Simulation summary

[r2SCAN meta-GGA] Sr3AlHO4 (I4/mcm): volume of the unit cell = 507.2 Å³, number of atoms in the cell = 36, volume per atom = 14.09 Å³